Computed values

We ran HSE06 with spin–orbit coupling on electrons in Al2 Ba1 Se2 Te2 [Cccm] and found that its highest power factor over relaxation time (with a coefficient of at least 100 microvolt per K, 300 K) is 2.7 ×10¹⁰ W/(m K² s) and its highest power factor over relaxation time (with a coefficient of at least 100 microvolt per K, 600 K) is 11 ×10¹⁰ W/(m K² s).
When ordered Ga$_{0.75}$Al$_{0.25}$Sb [P-43m] is calculated with r2SCAN+rVV10, the mean Bader charge (Ga) is 0.38 e, the mean Bader charge (Al) is 1.80 e and the mean Bader charge (Sb) is -0.74 e.
We ran r2SCAN+U on Ni5 O12 Te2 [C2] and found that its volume is 11.3 Å³ per atom.
When CsFe(HPO4)F2 [C2221] is calculated with r2SCAN+U, the mean Bader charge (Cs) is 0.93 e, the mean Bader charge (Fe) is 2.10 e, the mean Bader charge (H) is 0.67 e, the mean Bader charge (P) is 3.89 e, the mean Bader charge (O) is -1.51 e and the mean Bader charge (F) is -0.78 e.
We ran r2SCAN+U on Cd1 Co2 F6 [P-31m] (at a temperature of 300 K) and found that its frequency below which heat is carried in 100 nm grains (50%) is 68 cm-1 and its frequency below which heat is carried in 100 nm grains (90%) is 190 cm-1.
When Ge1 Pt1 Rh1 [F-43m] is calculated with GGA-PBEsol, the bulk modulus is 211 GPa.
We ran r²SCAN on Co5 Ti1 [Cmmm] and found that its electrons per atom (filled shells, Ti 3d) is 3.0, its band centre from the Fermi level (filled shells, Ti 3d) is -2.64 eV, its electrons per atom (filled shells, Co 3d) is 7.8 and its band centre from the Fermi level (filled shells, Co 3d) is -2.66 eV.
We ran r²SCAN on Ge2 Si2 Ti5 [Cmce] and found that its states at the Fermi level is 0.67 per eV per atom.